η-TiNi₃ in P6₃/mmc, temp. 600 K by DFT (r2SCAN) -> 100 × F_cubic/F_harmonic at classical thermal displacements 20, percentage contribution of four-phonon processes to the scattering of heat-carrying phonons 16, coherences' conductivity κ_C as a percentage of total lattice thermal conductivity 9
half-Heusler HfRhSb, temp. 600 K by DFT (r2SCAN) -> 100 × F_cubic/F_harmonic at classical thermal displacements 18, percentage contribution of four-phonon processes to the scattering of heat-carrying phonons 8, coherences' conductivity κ_C as a percentage of total lattice thermal conductivity 1
AgZn₂BO₄ in I4̄2m, temp. 600 K by DFT (r2SCAN) -> 100 × F_cubic/F_harmonic at classical thermal displacements 24, percentage contribution of four-phonon processes to the scattering of heat-carrying phonons 24, coherences' conductivity κ_C as a percentage of total lattice thermal conductivity 13
AcSI in R3̄m, temp. 300 K by r2SCAN+rVV10 -> 100 × F_cubic/F_harmonic at classical thermal displacements 19, percentage contribution of four-phonon processes to the scattering of heat-carrying phonons 10, coherences' conductivity κ_C as a percentage of total lattice thermal conductivity 1
MgCoSnO₄ in Imma, temp. 600 K by r2SCAN+U -> 100 × F_cubic/F_harmonic at classical thermal displacements 22, percentage contribution of four-phonon processes to the scattering of heat-carrying phonons 8, coherences' conductivity κ_C as a percentage of total lattice thermal conductivity 6
Ca₂MnGaS₅ in Cmc2₁, temp. 600 K by DFT (r2SCAN) -> 100 × F_cubic/F_harmonic at classical thermal displacements 27, percentage contribution of four-phonon processes to the scattering of heat-carrying phonons 13, coherences' conductivity κ_C as a percentage of total lattice thermal conductivity 25
MgSc2S4 in Fd-3m, at 300 K by DFT (r2SCAN) -> 100 × F_cubic/F_harmonic at classical thermal displacements 18, percentage contribution of four-phonon processes to the scattering of heat-carrying phonons 6, coherences' conductivity κ_C as a percentage of total lattice thermal conductivity 4
BaGeS₂ in P2₁/c, temp. 600 K by r2SCAN+rVV10 -> 100 × F_cubic/F_harmonic at classical thermal displacements 29, percentage contribution of four-phonon processes to the scattering of heat-carrying phonons 20, coherences' conductivity κ_C as a percentage of total lattice thermal conductivity 32